DFT results

| Compound | Space group | Theory | Remark | Result |
|---|---|---|---|---|
| monoclinic Bi₃AsTe₃ | P2₁/m | HSE06 with spin–orbit coupling | - | undoped conductivity over relaxation time (best conducting, 300 K) 8.8 ×10¹⁸ per Ω m s; undoped conductivity over relaxation time (best conducting, 600 K) 16 ×10¹⁸ per Ω m s; undoped conductivity over relaxation time (best conducting, 900 K) 26 ×10¹⁸ per Ω m s; undoped conductivity over relaxation time (second, 300 K) 5.0 ×10¹⁸ per Ω m s; undoped conductivity over relaxation time (second, 600 K) 11 ×10¹⁸ per Ω m s; undoped conductivity over relaxation time (second, 900 K) 22 ×10¹⁸ per Ω m s |
| monoclinic ordered CdGeAs₀.₅P₁.₅ | C2 | r2SCAN with spin–orbit coupling | The undoped crystal's own electrons and holes change the coefficient by 10 μV/K or more up to 10¹⁸ per cm³ at 900 K, and the second set's often at heavier doping and lower temperature too. Those values hang on the gap, and on giving electrons and holes the same relaxation time. r2SCAN usually makes a gap too narrow. HSE06 gives these bands a gap of 1.34 eV | undoped conductivity over relaxation time (best conducting, 600 K) 0.00032 ×10¹⁸ per Ω m s; undoped conductivity over relaxation time (best conducting, 900 K) 0.013 ×10¹⁸ per Ω m s; undoped conductivity over relaxation time (second, 600 K) 0.00026 ×10¹⁸ per Ω m s; undoped conductivity over relaxation time (second, 900 K) 0.011 ×10¹⁸ per Ω m s; undoped conductivity over relaxation time (third, 600 K) 0.00024 ×10¹⁸ per Ω m s; undoped conductivity over relaxation time (third, 900 K) 0.011 ×10¹⁸ per Ω m s |
| rhombohedral BiScTe₃ (bismuth scandium telluride) | R3m | r2SCAN with spin–orbit coupling | The undoped crystal's own electrons and holes change the coefficient by 10 μV/K or more up to 10¹⁹ per cm³ at 300 K, up to 10¹⁹ at 600 K and up to 10²⁰ at 900 K, and the second set's often at heavier doping and lower temperature too. Those values hang on the gap, and on giving electrons and holes the same relaxation time. r2SCAN usually makes a gap too narrow. HSE06 gives these bands a gap of 0.02 eV | undoped conductivity over relaxation time (300 K) 0.67 ×10¹⁸ per Ω m s; undoped conductivity over relaxation time (600 K) 1.7 ×10¹⁸ per Ω m s; undoped conductivity over relaxation time (900 K) 3.4 ×10¹⁸ per Ω m s |
| ReP3 | Pnma | r2SCAN with spin–orbit coupling | The undoped crystal's own electrons and holes change the coefficient by 10 μV/K or more up to 10¹⁸ per cm³ at 300 K, up to 10²⁰ at 600 K and up to 10²⁰ at 900 K, and the second set's often at heavier doping and lower temperature too. Those values, of which some even have their sign reversed, hang on the gap, and on giving electrons and holes the same relaxation time. r2SCAN usually makes a gap too narrow | undoped conductivity over relaxation time (a, 300 K) 0.28 ×10¹⁸ per Ω m s; undoped conductivity over relaxation time (a, 600 K) 1.8 ×10¹⁸ per Ω m s; undoped conductivity over relaxation time (a, 900 K) 3.9 ×10¹⁸ per Ω m s; undoped conductivity over relaxation time (b, 300 K) 0.064 ×10¹⁸ per Ω m s; undoped conductivity over relaxation time (b, 600 K) 0.99 ×10¹⁸ per Ω m s; undoped conductivity over relaxation time (b, 900 K) 4.0 ×10¹⁸ per Ω m s |
| orthorhombic LuIrSi (lutetium iridium silicide) | Pnma | HSE06 with spin–orbit coupling | - | undoped conductivity over relaxation time (a, 300 K) 37 ×10¹⁸ per Ω m s; undoped conductivity over relaxation time (a, 600 K) 40 ×10¹⁸ per Ω m s; undoped conductivity over relaxation time (a, 900 K) 43 ×10¹⁸ per Ω m s; undoped conductivity over relaxation time (b, 300 K) 89 ×10¹⁸ per Ω m s; undoped conductivity over relaxation time (b, 600 K) 91 ×10¹⁸ per Ω m s; undoped conductivity over relaxation time (b, 900 K) 95 ×10¹⁸ per Ω m s |
| CdGaSbTe | R3m | r2SCAN with spin–orbit coupling | The undoped crystal's own electrons and holes change the coefficient by 10 μV/K or more up to 10¹⁸ per cm³ at 300 K, up to 10¹⁹ at 600 K and up to 10¹⁹ at 900 K, and the second set's often at heavier doping and lower temperature too. Those values, of which some even have their sign reversed, hang on the gap, and on giving electrons and holes the same relaxation time. r2SCAN usually makes a gap too narrow. HSE06 gives these bands a gap of 0.41 eV | undoped conductivity over relaxation time (300 K) 0.065 ×10¹⁸ per Ω m s; undoped conductivity over relaxation time (600 K) 0.47 ×10¹⁸ per Ω m s; undoped conductivity over relaxation time (900 K) 1.2 ×10¹⁸ per Ω m s |
| hexagonal Hg₃AsS₄Cl | P6₃mc | r2SCAN with spin–orbit coupling | - | undoped conductivity over relaxation time (900 K) 0.00023 ×10¹⁸ per Ω m s |
| CdAlBiTe | R3m | r2SCAN with spin–orbit coupling | The undoped crystal's own electrons and holes change the coefficient by 10 μV/K or more up to 10¹⁸ per cm³ at 300 K, up to 10¹⁹ at 600 K and up to 10¹⁹ at 900 K, and the second set's often at heavier doping and lower temperature too. Those values, of which some even have their sign reversed, hang on the gap, and on giving electrons and holes the same relaxation time. r2SCAN can close a real gap. HSE06 gives these bands a gap of 0.08 eV | undoped conductivity over relaxation time (a, 300 K) 0.43 ×10¹⁸ per Ω m s; undoped conductivity over relaxation time (a, 600 K) 1.1 ×10¹⁸ per Ω m s; undoped conductivity over relaxation time (a, 900 K) 2.0 ×10¹⁸ per Ω m s; undoped conductivity over relaxation time (c, 300 K) 0.11 ×10¹⁸ per Ω m s; undoped conductivity over relaxation time (c, 600 K) 0.35 ×10¹⁸ per Ω m s; undoped conductivity over relaxation time (c, 900 K) 0.70 ×10¹⁸ per Ω m s |
| triclinic Ga₃ZnON₃ | P1 | r2SCAN with spin–orbit coupling | - | undoped conductivity over relaxation time (best conducting, 900 K) 0.00027 ×10¹⁸ per Ω m s; undoped conductivity over relaxation time (second, 900 K) 0.00026 ×10¹⁸ per Ω m s; undoped conductivity over relaxation time (third, 900 K) 0.00023 ×10¹⁸ per Ω m s |
| CdSe | R3m | r2SCAN with spin–orbit coupling | The undoped crystal's own electrons and holes change the coefficient by 10 μV/K or more up to 10¹⁸ per cm³ at 900 K, and the second set's often at heavier doping and lower temperature too. Those values hang on the gap, and on giving electrons and holes the same relaxation time. r2SCAN usually makes a gap too narrow. HSE06 gives these bands a gap of 1.44 eV | undoped conductivity over relaxation time (a, 600 K) 0.00023 ×10¹⁸ per Ω m s; undoped conductivity over relaxation time (a, 900 K) 0.011 ×10¹⁸ per Ω m s; undoped conductivity over relaxation time (c, 600 K) 0.00024 ×10¹⁸ per Ω m s; undoped conductivity over relaxation time (c, 900 K) 0.011 ×10¹⁸ per Ω m s |
| tetragonal Cu₂MoSe₄ (copper molybdenum selenide) | I4̄2m | r2SCAN with spin–orbit coupling | The undoped crystal's own electrons and holes change the coefficient by 10 μV/K or more up to 10¹⁸ per cm³ at 900 K, and the second set's often at heavier doping and lower temperature too. Those values hang on the gap, and on giving electrons and holes the same relaxation time. r2SCAN usually makes a gap too narrow. HSE06 gives these bands a gap of 1.51 eV | undoped conductivity over relaxation time (a, 600 K) 0.00076 ×10¹⁸ per Ω m s; undoped conductivity over relaxation time (a, 900 K) 0.037 ×10¹⁸ per Ω m s; undoped conductivity over relaxation time (c, 600 K) 0.00029 ×10¹⁸ per Ω m s; undoped conductivity over relaxation time (c, 900 K) 0.014 ×10¹⁸ per Ω m s |
| orthorhombic AgLaSrSe₂S | Cmcm | r2SCAN with spin–orbit coupling | - | undoped conductivity over relaxation time (a, 900 K) 5.9e-05 ×10¹⁸ per Ω m s; undoped conductivity over relaxation time (b, 900 K) 4.1e-05 ×10¹⁸ per Ω m s; undoped conductivity over relaxation time (c, 900 K) 1.9e-05 ×10¹⁸ per Ω m s |
| orthorhombic ordered Sr₀.₅Ca₁.₅Ge | Pmc2₁ | r2SCAN with spin–orbit coupling | The undoped crystal's own electrons and holes change the coefficient by 10 μV/K or more up to 10¹⁸ per cm³ at 600 K and up to 10¹⁹ at 900 K, and the second set's often at heavier doping and lower temperature too. Those values, of which some even have their sign reversed, hang on the gap, and on giving electrons and holes the same relaxation time. r2SCAN usually makes a gap too narrow. HSE06 gives these bands a gap of 0.81 eV | undoped conductivity over relaxation time (a, 600 K) 0.012 ×10¹⁸ per Ω m s; undoped conductivity over relaxation time (a, 900 K) 0.21 ×10¹⁸ per Ω m s; undoped conductivity over relaxation time (b, 600 K) 0.0029 ×10¹⁸ per Ω m s; undoped conductivity over relaxation time (b, 900 K) 0.054 ×10¹⁸ per Ω m s; undoped conductivity over relaxation time (c, 600 K) 0.0064 ×10¹⁸ per Ω m s; undoped conductivity over relaxation time (c, 900 K) 0.099 ×10¹⁸ per Ω m s |
| triclinic Nb₃S₅ (niobium sulfide) | P1 | r2SCAN with spin–orbit coupling | The undoped crystal's own electrons and holes change the coefficient by 10 μV/K or more up to 10²⁰ per cm³ at 300 K, up to 10²⁰ at 600 K and up to 10²⁰ at 900 K, and the second set's often at heavier doping and lower temperature too. Those values hang on the overlap, and on giving electrons and holes the same relaxation time. r2SCAN can close a real gap. HSE06 gives these bands no gap | undoped conductivity over relaxation time (300 K) 5.1 ×10¹⁸ per Ω m s; undoped conductivity over relaxation time (600 K) 8.8 ×10¹⁸ per Ω m s; undoped conductivity over relaxation time (900 K) 12 ×10¹⁸ per Ω m s |
| tetragonal AuCsBr₃ perovskite | I4/mmm | r2SCAN with spin–orbit coupling | The undoped crystal's own electrons and holes change the coefficient by 10 μV/K or more up to 10¹⁹ per cm³ at 600 K and up to 10¹⁹ at 900 K, and the second set's often at heavier doping and lower temperature too. Those values hang on the gap, and on giving electrons and holes the same relaxation time. r2SCAN usually makes a gap too narrow. HSE06 gives these bands a gap of 0.72 eV | undoped conductivity over relaxation time (300 K) 0.0032 ×10¹⁸ per Ω m s; undoped conductivity over relaxation time (600 K) 0.37 ×10¹⁸ per Ω m s; undoped conductivity over relaxation time (900 K) 2.1 ×10¹⁸ per Ω m s |
| orthorhombic Si₂Se | Cmcm | HSE06 with spin–orbit coupling | - | undoped conductivity over relaxation time (300 K) 0.00016 ×10¹⁸ per Ω m s; undoped conductivity over relaxation time (600 K) 0.050 ×10¹⁸ per Ω m s; undoped conductivity over relaxation time (900 K) 0.41 ×10¹⁸ per Ω m s |
| rhombohedral InCdSbSe | R3m | r2SCAN with spin–orbit coupling | The undoped crystal's own electrons and holes change the coefficient by 10 μV/K or more up to 10¹⁸ per cm³ at 300 K, up to 10¹⁹ at 600 K and up to 10²⁰ at 900 K, and the second set's often at heavier doping and lower temperature too. Those values, of which some even have their sign reversed, hang on the gap, and on giving electrons and holes the same relaxation time. r2SCAN usually makes a gap too narrow. HSE06 gives these bands a gap of 0.18 eV | undoped conductivity over relaxation time (a, 300 K) 0.49 ×10¹⁸ per Ω m s; undoped conductivity over relaxation time (a, 600 K) 1.4 ×10¹⁸ per Ω m s; undoped conductivity over relaxation time (a, 900 K) 2.5 ×10¹⁸ per Ω m s; undoped conductivity over relaxation time (c, 300 K) 0.20 ×10¹⁸ per Ω m s; undoped conductivity over relaxation time (c, 600 K) 0.80 ×10¹⁸ per Ω m s; undoped conductivity over relaxation time (c, 900 K) 1.7 ×10¹⁸ per Ω m s |
| BaCaSn | Pnma | r2SCAN with spin–orbit coupling | The undoped crystal's own electrons and holes change the coefficient by 10 μV/K or more up to 10¹⁹ per cm³ at 600 K and up to 10²⁰ at 900 K, and the second set's often at heavier doping and lower temperature too. Those values, of which some even have their sign reversed, hang on the gap, and on giving electrons and holes the same relaxation time. r2SCAN usually makes a gap too narrow. HSE06 gives these bands a gap of 0.57 eV | undoped conductivity over relaxation time (a, 300 K) 0.00020 ×10¹⁸ per Ω m s; undoped conductivity over relaxation time (a, 600 K) 0.043 ×10¹⁸ per Ω m s; undoped conductivity over relaxation time (a, 900 K) 0.32 ×10¹⁸ per Ω m s; undoped conductivity over relaxation time (b, 300 K) 0.00060 ×10¹⁸ per Ω m s; undoped conductivity over relaxation time (b, 600 K) 0.14 ×10¹⁸ per Ω m s; undoped conductivity over relaxation time (b, 900 K) 1.0 ×10¹⁸ per Ω m s |
| orthorhombic AgScSnS₄ (silver scandium tin sulfide) | Imma | HSE06 with spin–orbit coupling | - | undoped conductivity over relaxation time (600 K) 0.00074 ×10¹⁸ per Ω m s; undoped conductivity over relaxation time (900 K) 0.026 ×10¹⁸ per Ω m s |
| tetragonal ordered Ga₀.₅Al₀.₅Sb | P4̄m2 | r2SCAN with spin–orbit coupling | The undoped crystal's own electrons and holes change the coefficient by 10 μV/K or more up to 10¹⁸ per cm³ at 600 K and up to 10¹⁹ at 900 K, and the second set's often at heavier doping and lower temperature too. Those values hang on the gap, and on giving electrons and holes the same relaxation time. r2SCAN usually makes a gap too narrow. HSE06 gives these bands a gap of 0.86 eV | undoped conductivity over relaxation time (300 K) 2.8e-05 ×10¹⁸ per Ω m s; undoped conductivity over relaxation time (600 K) 0.018 ×10¹⁸ per Ω m s; undoped conductivity over relaxation time (900 K) 0.21 ×10¹⁸ per Ω m s |
| monoclinic Pd₂Ni₂TiZr₂As₄ | Pm | r2SCAN with spin–orbit coupling | The undoped crystal's own electrons and holes change the coefficient by 10 μV/K or more up to 10²⁰ per cm³ at 300 K, up to 10²¹ at 600 K and up to 10²¹ at 900 K, and the second set's often at heavier doping and lower temperature too. Those values, of which some even have their sign reversed, hang on the overlap, and on giving electrons and holes the same relaxation time. r2SCAN can close a real gap. HSE06 gives these bands no gap | undoped conductivity over relaxation time (third, 300 K) 7.6 ×10¹⁸ per Ω m s; undoped conductivity over relaxation time (third, 600 K) 11 ×10¹⁸ per Ω m s; undoped conductivity over relaxation time (third, 900 K) 13 ×10¹⁸ per Ω m s |
| Cd4Te3Se | Pmm2 | HSE06 with spin–orbit coupling | - | undoped conductivity over relaxation time (600 K) 3.8e-05 ×10¹⁸ per Ω m s; undoped conductivity over relaxation time (900 K) 0.0031 ×10¹⁸ per Ω m s |
| VFeRuAl | F-43m | r2SCAN with spin–orbit coupling | The undoped crystal's own electrons and holes change the coefficient by 10 μV/K or more up to 10²⁰ per cm³ at 300 K, up to 10²¹ at 600 K and up to 10²¹ at 900 K, and the second set's often at heavier doping and lower temperature too. Those values, of which some even have their sign reversed, hang on the overlap, and on giving electrons and holes the same relaxation time. HSE06 gives these bands a gap of 0.71 eV | undoped conductivity over relaxation time (300 K) 17 ×10¹⁸ per Ω m s; undoped conductivity over relaxation time (600 K) 21 ×10¹⁸ per Ω m s; undoped conductivity over relaxation time (900 K) 27 ×10¹⁸ per Ω m s |
| monoclinic La₃SbO₃ | C2/m | r2SCAN with spin–orbit coupling | The undoped crystal's own electrons and holes change the coefficient by 10 μV/K or more up to 10¹⁸ per cm³ at 900 K, and the second set's often at heavier doping and lower temperature too. Those values hang on the gap, and on giving electrons and holes the same relaxation time. r2SCAN usually makes a gap too narrow. HSE06 gives these bands a gap of 1.26 eV | undoped conductivity over relaxation time (600 K) 0.0015 ×10¹⁸ per Ω m s; undoped conductivity over relaxation time (900 K) 0.062 ×10¹⁸ per Ω m s |